Computed values

In$_{3}$GaO$_{6}$ (Ia$\bar{3}$) by DFT-HSE06 -> calculated least direct gap 2.83 eV
La contact to ZnS (110) by r2SCAN with HSE06 band edges (remark: this method failed a lab check: a barrier's change between two contacts on one III–V crystal; this method failed a lab check: a barrier's change between two nitrides or other such compounds on Si or Ge) -> electron barrier 0.827 eV, hole barrier 2.53 eV
NbBe (Pm-3m), (211) surface by r2SCAN+rVV10 -> surface energy 2.30 J/m2
TiGeO$_{4}$ (Cmmm), substitutional antimony impurity at the germanium site, at the chemical potential limit most favorable to the defect by r2SCAN with HSE06 band edges (remark: further charges may be stable) -> formation energy with Fermi level at valence band top (charge +1) -2.42 eV, formation energy with Fermi level at valence band top (charge 0) 0.36 eV
Cs3KIn2Cl6 (C2/m) by r2SCAN+rVV10 -> hole mass (at 13° from a) 2.2 m_e, hole mass (along b) 3.5 m_e, hole mass (at 13° from the normal to the ab plane) 12 m_e
Pd$_{3}$S (001)/VN (100) interface by r2SCAN+rVV10 -> work of separation 1.59 J/m², shortest distance across 2.01 Å
Ti3O5F (P-1) by DFT-HSE06 -> calculated least direct gap 1.63 eV
Ga$_{3}$P$_{2}$As (P3m1), under biaxial strain of +3% in the (0001) plane by MACE-MPA-0+D3(BJ) (machine-learned potential) -> volume 22.0 Å³/atom
Sn$_{5}$Sb$_{4}$Te (Immm) by r2SCAN+rVV10 -> width of hyperbolic range 0.00 eV, mean interband ε2 from 800 to 2500 nm 40
Sr4Sn2N (I41/amd) by DFT-HSE06 -> calculated band gap 0.00 eV
(001) IrAl$_{3}$ surface (Cmcm), 12.7-Å-thick slab by r2SCAN+rVV10 -> density of states within about 0.2 eV of the Fermi level 0.360 states/eV per atom
HgZn$_{2}$Se$_{3}$ (Cc) by HSE06 + SOC -> undoped Seebeck coefficient with scattering by density of states (900 K) -731 μV/K
CdAl$_{4}$O$_{7}$ (C2/c), at T = 300 K by DFT-r2SCAN -> lattice thermal conductivity 8.4 W/(m K), isotopically pure lattice thermal conductivity 8.5 W/(m K), lattice thermal conductivity in 100 nm grains 5.2 W/(m K), lattice thermal diffusivity 3.7 mm²/s, isochoric heat capacity 2.28 MJ/(m³ K), heat capacity weighted anharmonic linewidth percent of frequency 1.2
HgPt$_{3}$O$_{6}$ (Cmmm) by DFT-r2SCAN -> density 12.27 g/cm³, energy above competing phases -57 meV/atom, cohesive energy 4.09 eV/atom; vs measured: HgPt3O6 (phase not stated): density 12.33 g/cm³ (pycnometry)
InGa4N3Sb2 (Imm2) by MACE-MPA-0 (machine-learned potential) -> energy of formation -0.06 eV/atom
BaMn2F6 (P-31m) by r2SCAN+U and HSE06 -> strongest infrared line 309 cm-1, strongest infrared line's intensity 1080 km/mol, total infrared intensity 2077 km/mol, highest polar longitudinal frequency 451 cm-1
MgAl7 (Fm-3m) by DFT-r2SCAN -> interband ε2 (3 eV) 7.5, interband ε2 (5 eV) 1.4
HfRuIr$_{2}$ (P4/mmm) by DFT-r2SCAN -> plasma frequency 6.72 eV, rms Fermi velocity 5.13 ×10⁵ m/s, resistivity times mean free path 6.19 ×10⁻¹⁶ Ω m², lowest plasma frequency 6.66 eV, highest plasma frequency 6.75 eV, resistivity times mean free path along best axis 6.08 ×10⁻¹⁶ Ω m²
WRu3 (Imm2) by DFT-r2SCAN -> electrons per atom (filled shells, W 5d) 4.8, band centre from the Fermi level (filled shells, W 5d) -3.16 eV, electrons per atom (filled shells, Ru 4d) 7.2, band centre from the Fermi level (filled shells, Ru 4d) -3.07 eV
Ni$_{2}$PtCu$_{2}$Ga$_{2}$ (C2/m) by DFT-r2SCAN -> electrons per atom (filled shells, Ni 3d) 8.9, band centre from the Fermi level (filled shells, Ni 3d) -1.65 eV, electrons per atom (filled shells, Pt 5d) 9.0, band centre from the Fermi level (filled shells, Pt 5d) -3.74 eV, electrons per atom (filled shells, Cu 3d) 9.7, band centre from the Fermi level (filled shells, Cu 3d) -3.15 eV
CdZnAsH (R-3m) by MACE-MPA-0 (machine-learned potential) -> lowest optical phonon at the zone centre (negative if imaginary) -166.9 cm⁻¹
K$_{4}$CuMg$_{3}$F$_{12}$ (I4/mmm) by r2SCAN+U -> site moments (Cu) 0.83 μB
K$_{3}$Bi$_{2}$PuS$_{6}$ (C2/m) by r2SCAN+rVV10 -> net moment 0.00 μB/atom
HfNiRhAu (Pmmm) by DFT-r2SCAN -> unscreened plasma energy of free electrons 2.49 eV, least unscreened plasma energy over polarisations 2.31 eV, lowest plasmon 13.47 eV, sunlight absorbed by an opaque piece 43 %, daylight through a 10 nm film 11 %, width of hyperbolic range 0.00 eV